Computed values

r2SCAN meta-GGA run on MgIn3 in I4/mmm finished: conventional cell volume = 194.7 Å³, number of atoms in the cell = 8, volume per atom = 24.34 Å³
r2SCAN+rVV10 run on BiAl3Te6 in P-31m finished: cell volume (20 atoms) = 664.4 Å³
BEEF-vdW run on sulfur (S) in C2/m finished: unit cell volume (16 atoms) = 465.0 Å³, volume per atom = 29.06 Å³
r2SCAN meta-GGA run on rhombohedral barium bismuthate finished: unit cell volume (hexagonal axes) = 497.4 Å³, number of atoms in the cell = 30
PET-OMAD-S+D3(BJ) (machine-learned potential) run on NaLiAl2Te4 in I-4 finished: unit cell volume = 480.9 Å³, number of formula units Z = 2
PET-OMat-S (machine-learned potential) run on Hf2ZrSiO8 in Amm2 finished: cell volume V = 268.1 Å³, number of formula units Z = 2
GGA-PBEsol run on Ag2Sn in I4/mmm finished: conventional cell volume (Z = 2) = 115.1 Å³, volume per atom = 19.19 Å³
PET-OMat-S+D3(BJ) (machine-learned potential) run on NaTaN2 in R-3m finished: volume of the unit cell (hexagonal axes, 12 atoms) = 141.1 Å³
PET-OMAD-S (machine-learned potential) run on orthorhombic tridymite (silica) in C222_1 finished: unit cell volume = 368.1 Å³, number of atoms in the cell = 24
GGA-PBEsol run on K2SnPbF6 in Pm finished: unit cell volume (Z = 1) = 205.2 Å³
rev-vdW-DF2 run on MgPbO2 in P4mm finished: cell volume V = 212.1 Å³, number of formula units Z = 3
r2SCAN meta-GGA run on SnGeO4 in Cmmm finished: cell volume = 128.0 Å³, number of formula units Z = 2, volume per atom = 10.67 Å³
PBEsol+D3(BJ) run on wurtzite boron nitride finished: cell volume = 23.30 Å³, number of formula units Z = 2, volume per atom = 5.824 Å³
PET-OMAD-S (machine-learned potential) run on LiGaGe in F-43m finished: unit cell volume (Z = 4) = 209.4 Å³
MACE-MPA-0 (machine-learned potential) run on BeCd4S4Se in R3m finished: cell volume (hexagonal axes, Z = 3) = 738.1 Å³
DFT-LDA run on TiW2S2Se4 in P3m1 finished: cell volume (Z = 1) = 174.5 Å³